Computed values

monoclinic Ba2Sr4N3H3 (C2/m, No. 12) (+1.5% isotropic strain within the (010) plane) was studied in DFT-PBEsol, where its ΔE vs. the undeformed cell equals 2.173 meV atom⁻¹ and its average in-plane stress (σxx + σyy)/2 (tensile > 0) equals 1.147 GPa.

Within DFT (r2SCAN), rhombohedral NaBa3AuO6 (R-3c, No. 167) is found to have a first-neighbor distance r(Au–O) of 2.04 angstrom, a first-neighbor distance r(Na–O) of 2.42 angstrom and a first-neighbor distance r(Ba–O) of 2.67 angstrom.

Within GFN1-xTB (tight binding), 4H-Ge (under uniaxial strain of -1.6% in the [11-20] direction) is found to have a frequency of the lowest Γ-point optical mode (negative values denote imaginary frequencies) of 40.98 cm-1.

Within r²SCAN+rVV10, amorphous Al0.55Ba0.35B0.1O1.325 (remark: a learned potential made the glass) is found to have a phonon heat capacity Cv(100 K) in the harmonic approximation of 0.214 kJ/(kg K), a phonon heat capacity Cv(150 K) in the harmonic approximation of 0.303 kJ/(kg K), a phonon heat capacity Cv(200 K) in the harmonic approximation of 0.375 kJ/(kg K), a phonon heat capacity Cv(250 K) in the harmonic approximation of 0.432 kJ/(kg K), a phonon heat capacity Cv(300 K) in the harmonic approximation of 0.477 kJ/(kg K) and a phonon heat capacity Cv(400 K) in the harmonic approximation of 0.541 kJ/(kg K).

monoclinic C5H11CoNO7S (P2_1, No. 4) was studied in r²SCAN+rVV10 and HSE06, where its second-order elastic constant C44 equals 19.3 GPa, its second-order elastic constant C55 equals 5.4 GPa, its second-order elastic constant C66 equals 11.5 GPa, its second-order elastic constant C15 equals -3.6 GPa, its second-order elastic constant C25 equals -0.8 GPa and its second-order elastic constant C35 equals -1.9 GPa.

A (100) film of BeTl2SiTe4 (about 8 Å thick (on the ordered crystal's own axes), with S for the outermost Te) was studied in DFT-PBEsol, where its avg. NN distance rNN equals 2.523 angstrom, its height difference Δz between the highest and lowest atoms equals 6.172 angstrom and its separation between a replacement atom and the closest atom in the rest of the thin film equals 2.129 angstrom.

Ti5TaO12 (C2/m) was studied in r²SCAN+U, where its E_above_hull equals 10 meV atom⁻¹, its mass density equals 5.26 g/cm3 and its formation enthalpy with spin-orbit coupling equals -3.270 eV atom⁻¹.

tetragonal BiCoSbO6 (P4_2nm, No. 102) was studied in r²SCAN+U, where its maximum sphere-projected spin moment equals 2.62 μB and its total energy of the lowest non-AM ordering minus that of the lowest AM ordering equals -8.4 meV per magnetic atom.

Experimentally, Ho2O3 (C2/m) has a refractive index of 2.03 (B, at 589 nm). Ho2O3 (C2/m) was studied in r²SCAN shifted to the HSE06 gap, where its index of refraction at 10° to the a-axis for a wavelength of 589 nm equals 1.95, its index of refraction at 589 nm for light polarized 20° from the c-axis equals 1.99 and its refractive index at 589 nm for light polarized along b equals 2.00.

Within BEEF-vdW, orthorhombic Ru5Al6 (Immm, No. 71) is found to have a N(E) within ~0.4 eV of EF of 0.761 states/eV per atom.

Within DFT (r2SCAN), monoclinic K3IrF7 (Cm, No. 8) is found to have an E_f of -2.5 eV atom⁻¹.

Within hybrid DFT (HSE06), F on O's site in HfTiO4 (I41/a) (remark: further charges may be stable) is found to have a transition level ε(1+/0) measured from the VBM of 3.71 eV and a transition level ε(1+/0) measured down from the CBM of 1.26 eV.

trigonal Pb2NiF6 (P-3m1, No. 164) was studied in hybrid DFT (HSE06), where its electron effective mass m* equals 0.76 m_0.

The (010) surface of calcio-olivine (Ca2SiO4) was studied in DFT (r2SCAN), where its surface energy equals 1.1 J m⁻².

Within DFT (r2SCAN), Cu3Au-type Pt3In is found to have an ωp of 4.90 eV, an RMS Fermi velocity of 4.34 ×10⁵ m/s and a ρ0 × λ of 9.76 ×10⁻¹⁶ Ω m².

monoclinic RbMnTiSe3 (P2_1/m, No. 11) was studied in DFT (r2SCAN) (remark: With all its spins parallel, the crystal lies 56 meV per spin above this order in r2SCAN+rVV10, which is far less than in the model. So its spins don't follow the model, and none of these values can be relied on), where its mean-field ordering temperature equals 671 K, its θCW equals -391 K, its spin wave (SW) bandwidth WSW equals 388 meV, its maximum magnon velocity equals 32 km s⁻¹ and its slowest spin-wave velocity vsw equals 2.1 km s⁻¹.

Within r²SCAN+rVV10, tetragonal lead titanate (100) with a hexagonal LiPd (10-10) overlayer is found to have a shortest film–substrate distance of 1.83 angstrom and a potential step due to the interface dipole of -0.52 eV.

Within DFT (r2SCAN), rhombohedral Sc3MoRu4 (R-3m, No. 166) is found to have an ωp of 4.46 eV, an RMS Fermi velocity of 6.33 ×10⁵ m/s, a ρ0 × λ of 16.5 ×10⁻¹⁶ Ω m², a minimum plasma frequency of 4.43 eV, a max. plasma freq. of 4.54 eV and a figure of merit ρλ along the optimal transport axis of 16.4 ×10⁻¹⁶ Ω m².

cubic Cs2SeI6 (Fm-3m, No. 225) was studied in r²SCAN+rVV10 shifted to the HSE06 gap, where its n(0) equals 2.71, its ε∞ equals 7.37, its real refractive index (589 nm) equals 3.48, its E_onset (direct absorption, α = 1/μm) equals 1.66 eV, its computed absorption onset relative to the band gap equals 0.29 eV and its E_onset (direct absorption, α = 10/μm) equals 1.93 eV.

monoclinic La3Zr2TaN6 (C2/m, No. 12) was studied in DFT (r2SCAN) (remark: metallic, and in good metals electrons carry most of the heat), where its bulk/shear modulus ratio equals 1.60, its longitudinal elastic wave velocity (vl) equals 6.56 km s⁻¹, its S-wave velocity VS equals 3.83 km s⁻¹, its mean acoustic wave velocity equals 4.25 km s⁻¹, its Debye temperature TD equals 523 K and its minimum lattice thermal conductivity κ_min equals 1.4 W/(m K).

Within r²SCAN+rVV10, monoclinic RbSn2Sb2 (C2/m, No. 12) is found to have a shear modulus G of 17 GPa and a modulus of elasticity in tension of 44 GPa.

Bi3GaO6 (P21/c) was studied in DFT (r2SCAN), where its electron effective mass at 16° from the c axis equals 0.51 m_0, its me* at 16° from the (100) plane normal equals 1.2 m_0 and its electron effective mass me* along the b direction equals 2.1 m_0.

A gallium self-interstitial in cubic ordered In1.5Ga0.5O3 (Ia-3, No. 206) (at the chemical potential limit most favorable to the defect) was studied in r²SCAN with HSE06 band edges (remark: further charges may be stable), where its E_f(q = +3, EF = E_VBM) equals -4.34 eV and its E_f(q = 0, EF = E_VBM) equals 3.57 eV.

Mg6Pd7Al16 (Fm-3m) was studied in DFT (r2SCAN), where its E_f equals -0.5 eV atom⁻¹.

tetragonal Zr4NbAl3 (P4/mmm, No. 123) was studied in DFT (r2SCAN), where its principal EFG component Vzz at the Zr site equals -2.83 ×10²¹ V/m², its η of the EFG at Zr equals 0.54, its magnitude of the Zr quadrupole coupling constant equals 12.0 MHz, its frequency of the uppermost Zr NQR line equals 3.43 MHz, its principal EFG component Vzz at the Nb site equals 7.02 ×10²¹ V/m² and its η of the EFG at Nb equals 0.00.

Within DFT (r2SCAN), rhombohedral Co2FePdSe6 (R3, No. 146) is found to have a ⟨V_Bader⟩(Co) of 10.7 Å^3, a ⟨V_Bader⟩(Fe) of 10.6 Å^3, a ⟨V_Bader⟩(Pd) of 15.9 Å^3 and a ⟨V_Bader⟩(Se) of 21.9 Å^3.

Within DFT-PBEsol, Sr2MgO2I2 (C2/m) is found to have a frequency of the lowest Γ-point optical mode (negative values denote imaginary frequencies) of 51.95 cm-1, a mean high-frequency relative permittivity of 4.269 and a polarization-averaged long-wavelength refractive index of 2.066.

Within r²SCAN+D3(BJ), Cl substituting for Se (site 3 of 7) in InGa7TeSe7 (P3m1) (1 in 21) is found to have a computed widest band gap in the vicinity of the Fermi level of 0.967 eV and a computed energy gap between occupied and unoccupied states of 0.000 eV.

Within r²SCAN with HSE06 band edges, Si vacancy in bridgmanite (MgSiO3) (Pnma) (in the growth that favours it most) is found to have an E_f(q = +4, EF = E_VBM) of 1.50 eV, an E_f(q = +3, EF = E_VBM) of 2.69 eV, an E_f(q = 0, EF = E_VBM) of 6.54 eV, an E_f(q = -3, EF = E_VBM) of 12.05 eV and an E_f(q = -4, EF = E_VBM) of 15.11 eV.

trigonal platinum diselenide (0001) with a L10 platinum manganese (110) overlayer was studied in r²SCAN+rVV10, where its work of separation equals 1.48 J m⁻², its shortest film–substrate distance equals 2.44 angstrom and its work function difference (MnPt minus PtSe2) equals -0.35 eV.

monoclinic Ca2GaTaO6 (P2_1/m, No. 11) was studied in DFT (r2SCAN), where its mass density equals 6.14 g/cm3, its formation energy ΔEcp relative to the most competing phases equals 26 meV atom⁻¹ and its cohesive energy Ec equals 6.22 eV atom⁻¹.

Within DFT (r2SCAN), monoclinic Cu3RuCl2F6 (C2/m, No. 12) is found to have a Js of 0.20 T and a spin polarization at EF of -100 %.